Simulation summary

crystal, symmetry, case, method, remark, result
K3FeAs2, "Ibam, no. 72", -, r2SCAN+rVV10, -, field gradient Vzz (Fe) -0.77 ×10²¹ V/m²; field gradient's asymmetry (Fe) 0.77; field gradient Vzz (As) -5.20 ×10²¹ V/m²; field gradient's asymmetry (As) 0.19; quadrupole coupling size (As) 39.1 MHz; highest NQR line (As) 19.7 MHz
BaYRh4, "F-43m, no. 216", -, r2SCAN, -, plasma frequency 4.33 eV; rms Fermi velocity 4.49 ×10⁵ m/s; resistivity times mean free path 12.6 ×10⁻¹⁶ Ω m²
Ag2SnSeS2, Cmc21, "N on S's site, in the growth that favours it most", r2SCAN+rVV10 with HSE06 band edges, -, formation energy with Fermi level at valence band top (charge +2) 3.77 eV; formation energy with Fermi level at valence band top (charge +1) 3.42 eV; formation energy with Fermi level at valence band top (charge 0) 3.57 eV; formation energy with Fermi level at valence band top (charge -1) 4.33 eV
UNi4Sn(110) slab, "F-43m, no. 216", terminated by a half-occupied layer of Ni over UNi2Sn, r2SCAN, -, outer atoms move out from slab middle (Ni) -0.34 Å
GdAsO3, P21/c, -, r2SCAN, -, formation energy -2.55 eV per atom
Li2AgBiBr6, "R3, no. 146", "+3% equibiaxial strain in (0001), other strain components zero", PBEsol, -, lowest optical phonon at the zone centre (negative if imaginary) 38.77 cm⁻¹; mean electronic relative permittivity 4.927; long-wavelength refractive index (mean over directions) 2.220; birefringence (extraordinary less ordinary index) 0.010
Cu3PSe3S(010) slab, "Cm, no. 8", "terminated by a half-occupied layer of CuSe over CuSe and, on the other side, terminated by a half-occupied layer of CuSe over CuPSeS", r2SCAN, -, mean surface energy 0.40 J/m²; mean tensile surface stress averaged over directions 0.8 N/m
Pt2Au, I4/mmm, "(110) surface, 4.0 Å film", optB88-vdW, -, work function 5.95 eV
Pr3Pd4Ge4, "Immm, no. 71", -, r2SCAN, 4f moments left out, net magnetic moment 0.00 μB per atom
NaPb2PuBr8, P-1, -, r2SCAN+U, -, formation energy -1.48 eV per atom
Ge2SnSiP4, "I-4, no. 82", -, PBEsol, doubtful: it relaxed to a cell whose proportions differ from the given one's by over 8%, calculated band gap 0.00 eV
hexagonal hafnium(0001)/tetragonal Ga2AsP(112) [zincblende (110)], -, -, r2SCAN+rVV10, -, shortest distance across 2.59 Å; interface dipole 0.282 eV
Cs2HgTe2, "I4/mmm, no. 139", -, r2SCAN+rVV10, -, hole mass (in the ab plane) 1.1 m_e; hole mass (along c) 3.5 m_e
monoclinic Y2O3, "C2/m, no. 12", "O-site S (SO), position 2a, x/a = 0, y/b = 0, z/c = 0", r2SCAN with HSE06 band edges, further charges may be stable, transition level above valence band (+4/0) 0.95 eV; transition level below conduction band (+4/0) 4.66 eV; transition level above valence band (0/-1) 5.35 eV; transition level below conduction band (0/-1) 0.26 eV; transition level above valence band (-1/-2) 5.44 eV
Mg2Ti4CN, "P-3m1, no. 164", -, r2SCAN, -, plasma frequency 3.40 eV; rms Fermi velocity 3.37 ×10⁵ m/s; resistivity times mean free path 15.3 ×10⁻¹⁶ Ω m²; lowest plasma frequency 2.05 eV; highest plasma frequency 3.90 eV; resistivity times mean free path along best axis 11.6 ×10⁻¹⁶ Ω m²
C12H10CdN2O4, "I4122, no. 98", -, r2SCAN+rVV10 and r2SCAN, -, strongest infrared line 1604 cm-1; strongest infrared line's intensity 1575 km/mol; total infrared intensity 6637 km/mol; highest polar longitudinal frequency 3178 cm-1